| formula | symmetry | method | result |
|---|---|---|---|
| Pd12Re | Im-3 | PET-OMat-S (machine-learned potential) | unit-cell volume 411.4 Å³; number of atoms in the cell 26 |
| In5PAs3Sb | Imm2 | DFT (r2SCAN) | unit-cell volume 583.6 Å³; number of atoms in the cell 20; volume per atom 29.18 Å³ |
| Al | Fm-3m | DFT-PBEsol | conventional cell volume (4 atoms) 64.74 Å³ |
| In3Ru2Ti3 | P-62m | DFT (r2SCAN) | unit cell volume 141.1 Å³; number of atoms in the cell 8 |
| SrCu2SiS4 | P-421m | DFT-PBEsol | unit cell volume (Z = 2) 325.9 Å³ |
| cubic NbC | - | RPBE | volume of the conventional unit cell 92.64 Å³; number of formula units Z 4 |
| LuSc2S4 | C2/m | SevenNet-l3i5 (machine-learned potential) | cell volume (14 atoms) 298.4 Å³; volume per atom 21.31 Å³ |
| GaIn3As3Sb | Pm | DFT-PBEsol | unit-cell volume (8 atoms) 226.5 Å³ |
| Ti5Nb | P-62m | r2SCAN+rVV10 | cell volume 104.2 Å³; number of atoms in the cell 6; volume per atom 17.36 Å³ |
| LaRhGe3 | Fmm2 | DFT-PBEsol | volume of the unit cell (Z = 4) 387.6 Å³ |
| Sn2CdCaO6 | Imm2 | r2SCAN+D3(BJ) | unit cell volume (Z = 2) 245.7 Å³ |
| Ga5CuSc3 | P-62m | PET-OMat-S (machine-learned potential) | cell volume 156.9 Å³; number of atoms in the cell 9 |
| Ni3CoSi8 | Pmmm | MACE-MPA-0 (machine-learned potential) | conventional cell volume 159.4 Å³; number of atoms in the cell 12; volume per atom 13.29 Å³ |
| ZnAs2 | P-3m1 | DFT (r2SCAN) | cell volume (3 atoms) 56.73 Å³; volume per atom 18.91 Å³ |
| Zn3Cd4BeSe8 | Pm | MACE-MPA-0+D3(BJ) (machine-learned potential) | cell volume V (Z = 1) 397.1 Å³ |
| sulvanite NbCu3Se4 | P-43m | PET-OMAD-S (machine-learned potential) | conventional cell volume (Z = 1) 174.4 Å³ |
| Mo2Hf4BN | P-3m1 | DFT-PBE | conventional cell volume (Z = 1) 128.4 Å³ |
| Zn2RuY3 | P4/mmm | DFT (r2SCAN) | cell volume 129.7 Å³; number of formula units Z 1 |
| Mo3B2 | P4/mbm | DFT (r2SCAN) | unit cell volume 113.7 Å³; number of atoms in the cell 10; volume per atom 11.37 Å³ |
| Ta2LiNaS6 | R32 | DFT-PBEsol | cell volume (hexagonal axes) 594.1 Å³; number of atoms in the cell 30 |
| Mo2STe3 | P-3m1 | r2SCAN+rVV10 | conventional cell volume (12 atoms) 283.2 Å³ |
| PbSc | Cmcm | PET-OMAD-S (machine-learned potential) | unit-cell volume 196.1 Å³; number of atoms in the cell 8 |
| AlCuAsO | P4/nmm | DFT (r2SCAN) | volume of the conventional unit cell 108.2 Å³; number of atoms in the cell 8 |
| Sc6In3O2 | I4/mmm | r2SCAN+rVV10 | cell volume V 439.1 Å³; number of atoms in the cell 22 |
| Mg2Hg2S3Te | P4mm | DFT (r2SCAN) | volume of the conventional unit cell 182.1 Å³; number of atoms in the cell 8 |
| Pb3In8 | C2/m | DFT-PBEsol | unit-cell volume 584.0 Å³; number of atoms in the cell 22; volume per atom 26.55 Å³ |
| Bi3In | P4/nmm | r2SCAN+rVV10 | cell volume V (Z = 2) 277.9 Å³; volume per atom 34.74 Å³ |
| Mo6SnGe | P4/mmm | DFT (r2SCAN) | volume of the conventional unit cell 127.5 Å³; number of formula units Z 1 |
| CuMn2KP2 | I4/mmm | DFT (r2SCAN) | volume of the conventional unit cell 247.4 Å³; number of formula units Z 2; volume per atom 20.62 Å³ |
| Hg4K3RbSb4Te10Se2 | Pm | r2SCANh | conventional cell volume (24 atoms) 911.0 Å³ |
| Cu6NiCo3 | R3m | DFT (r2SCAN) | unit-cell volume (hexagonal axes) 333.9 Å³; number of formula units Z 3; volume per atom 11.13 Å³ |
| TiO7N2 | P21/m | r2SCAN+rVV10 | cell volume 240.2 Å³; number of atoms in the cell 20; volume per atom 12.01 Å³ |